Calculated properties

amorphous W67Ni33 by r2SCAN meta-GGA (remark: a learned potential made the glass; some cells are partly ordered) -> mass density 16.5 g cm⁻³
MgCdO2 [R-3m, no. 166] by r2SCAN meta-GGA -> ρ 6.27 g cm⁻³, energy above the convex hull of competing phases 59 meV/atom, E_coh 4.17 eV per atom
RbGd2CuS4 [Cmcm, no. 63] by r2SCAN meta-GGA -> ρ 5.13 g cm⁻³, energy above the convex hull of competing phases -30 meV/atom, E_coh 4.95 eV per atom
amorphous hafnium silicon germanium oxide (Hf0.75Si0.13Ge0.12O2) by r²SCAN+rVV10 (remark: a learned potential made the glass) -> mass density 7.766 g cm⁻³, tensile modulus 132.959 GPa, mean cation coordination number 5.785, bond length (mean) 2.029 Å, formation energy E_f -3.369 eV per atom
Ba26MgO27 [R3m, no. 160] by r²SCAN0 -> ρ 5.94 g cm⁻³
a-Si-O-N (N/(N+O) = 0.21) by r²SCAN+rVV10 (remark: a learned potential made the glass) -> mass density 2.33 g cm⁻³
CdPdSn2O7 [Cmcm] by r²SCAN+rVV10 -> ρ 7.50 g cm⁻³, energy above the convex hull of competing phases 43 meV/atom, E_coh 4.40 eV per atom
ZrTa3Re4 [P4/mmm, no. 123] by r2SCAN meta-GGA -> ρ 17.30 g cm⁻³, energy above the convex hull of competing phases 29 meV/atom, electronic DOS g(EF) 0.54 per eV per atom